Computed values

1. PbNiCoCd (F4̄3m): HSE06 hybrid DFT lowest q = 0 optical phonon frequency ν_opt (minus sign if imaginary) 107.0 cm⁻¹
2. FePt(001)/PbS(100) junction: r2SCAN+rVV10 (remark: this method failed a lab check: work of separation) work of separation 2.07 J/m^2
3. Tb6Mn23 (Fm-3m): r2SCAN meta-GGA single-crystal elastic constant C11 143 GPa, single-crystal elastic constant C12 29.6 GPa, single-crystal elastic constant C44 59.3 GPa
4. UCaK₄Si₄O₁₄ (P4̄n2): r2SCAN meta-GGA Ca-site Vzz 2.11 ×10²¹ V/m², (Vxx − Vyy)/Vzz at the Ca site 0.00, magnitude of the Ca quadrupole coupling constant 2.08 MHz, highest nuclear quadrupole resonance frequency of calcium 0.446 MHz, U-site Vzz 81.4 ×10²¹ V/m², (Vxx − Vyy)/Vzz at the U site 0.00
5. V2Pt9Al (P4/mmm): r2SCAN meta-GGA N_3d(EF) of V in states/(eV·V atom) 0.77, N_5d(EF) of Pt in states/(eV·Pt atom) 0.60, N_3p(EF) of Al in states/(eV·Al atom) 0.075
6. amorphous HfO₂-MgO (33 mol% MgO, balance HfO₂): r2SCAN+rVV10 (remark: a learned potential made the glass) mass per unit volume 8.00 g/cm3
7. Sr2AgGa (P4/mmm): SG4 lowest q = 0 optical phonon frequency ν_opt (minus sign if imaginary) 67.65 cm⁻¹
8. Na(110)/Er(101̄1) junction: r2SCAN+rVV10 work of separation 1.04 J/m^2, shortest interfacial contact distance 3.48 angstrom, work function difference (Na minus Er) -0.403 eV
9. hexagonal gallium nitride: DFT-LDA bulk modulus B 203 GPa; vs expt.: bulk modulus 210 GPa (wurtzite, Brillouin scattering)
10. GaIn₃F₆ (Fmmm): HSE06 hybrid DFT computed Eg (direct) 1.85 eV, computed band gap in the presence of spin-orbit coupling 1.81 eV
11. Ga₄In₅Zn (C2/m): r2SCAN meta-GGA energy width ΔE of the hyperbolic window 0.00 eV, average interband ε₂ between 800 and 2500 nm 113
12. FeCo₂Si (Fm3̄m): r2SCAN meta-GGA specific surface energy of the easiest face in its most favourable termination 2.12 J/m^2, Φ (lowest-energy face, lowest-energy termination) 4.76 eV
13. amorphous Ga₂O₃-SnO₂ (41.3 mol% SnO₂, balance Ga₂O₃): r2SCAN+rVV10 (remark: a learned potential made the glass) harmonic phonon specific heat at 100 K 0.182 kJ/(kg K), harmonic phonon specific heat at 150 K 0.276 kJ/(kg K), harmonic phonon specific heat at 200 K 0.350 kJ/(kg K), harmonic phonon specific heat at 250 K 0.407 kJ/(kg K), harmonic phonon specific heat at room temperature 0.449 kJ/(kg K), harmonic phonon specific heat at 400 K 0.503 kJ/(kg K)
14. BiNO2F6 (Cmmm): r2SCAN+D3(BJ) computed lowest direct band-gap energy E_dir 3.510 eV
15. NbWC (P4/nmm): PET-MAD-S 1.6 (machine-learned potential) atomic volume 13.1 A^3/atom
16. Zn₅Ba (Cmcm): r2SCAN meta-GGA bulk modulus B 58 GPa
17. TlAgS (Pnma): r2SCANh computed band gap Eg 1.14 eV
18. CaCu6Si2 (P4/mmm): rMS-RPBEl DOS within ~0.2 eV of EF 0.281 states/eV per atom
19. RbKS (Pnma), Cs substituting for Rb, 1 in 8: HSE06 hybrid DFT computed maximum gap around the Fermi energy 3.303 eV, computed ε(lowest unoccupied) − ε(highest occupied) 3.303 eV
20. LaRhGa (Pnma): r2SCAN meta-GGA unscreened free-carrier plasma energy ħω_p 2.87 eV, minimum principal-axis bare plasma energy ħω_p,min 2.66 eV, lowest plasmon energy 12.55 eV, fraction of incident sunlight absorbed by an opaque specimen 46 %, luminous transmittance of a 10 nm thick film 21 %, energy width ΔE of the hyperbolic window 0.00 eV
21. GaY₂Ge (Amm2): r2SCAN meta-GGA magnitude of the Ge quadrupole coupling constant 26.8 MHz, highest nuclear quadrupole resonance frequency of germanium 4.45 MHz
22. La3PtGa5O14 (P321), holes: HSE06 + SOC (remark: The holes are so heavy that they may hop rather than move in bands, which the calculation assumes) maximum PF/τ at room temperature 5.5 ×10¹⁰ W/(m K² s), maximum PF/τ at 600 K 3.9 ×10¹⁰ W/(m K² s), maximum PF/τ at 900 K 3.1 ×10¹⁰ W/(m K² s)
23. Sn₄Ni₂Y₃ (C2/m): r2SCAN meta-GGA 450 nm reflectance 42 %, 550 nm reflectance 41 %, 633 nm reflectance 43 %, 650 nm reflectance 45 %
24. V₄Bi₆CaO₂₀ (P1̄), F_{O}, site 2i at 0.25 0.19 0.76: r2SCAN with HSE06 band edges spectral width of the emission at room temperature (h⁺ capture, initial q = 0) 0.73 eV
25. wulfenite (lead molybdate) (I4₁/a), on the r2SCAN structure: G0W0@r2SCAN computed Eg (direct) 4.48 eV
26. Sc₂Ca₂O₅ (C2/m): MACE-MPA-0 (machine-learned potential) bulk modulus B 129 GPa
27. Au₄Ag₃Pt₂ (C2/m): r2SCAN meta-GGA mean Pt Bader volume 17.8 Å^3, mean Ag Bader volume 14.9 Å^3, mean Au Bader volume 17.8 Å^3
28. Zn₂Mg₃O₅ (R3̄m): PET-OMAD-S (machine-learned potential) stiffness matrix element C44 78.29 GPa, ν (Hill average) 0.271, longitudinal sound velocity vl (polycrystalline) 7.779 km s⁻¹, polycrystalline shear wave velocity 4.362 km s⁻¹, elastic-constant Debye temperature TD 682.2 K
29. Zr2OsPtSb2 (I-42d): HSE06 hybrid DFT computed band gap Eg 1.75 eV
30. Li3MnO4 (Pmn21): r2SCAN + SOC spin-only magnetisation 0.28 T
31. TcRhAcO₆ (P312): r2SCAN meta-GGA AFM ordering temperature (TN) 42 K, mean-field critical temperature 55 K, Weiss constant θ 31 K, bandwidth of spin-wave excitations 37 meV, highest magnon speed 7.1 km s⁻¹, lowest spin-wave speed c_min 4.9 km s⁻¹
32. RuScLa (P4/nmm): DFT (PBEsol) stiffness matrix element C33 128.0 GPa, stiffness matrix element C44 31.10 GPa, direction-averaged ωp 2.928 eV, basal-plane Drude plasma energy ħω_p 2.818 eV, unscreened plasma frequency along c 3.137 eV, (ρλ)_avg over directions 19.42 10⁻¹⁶ Ω m²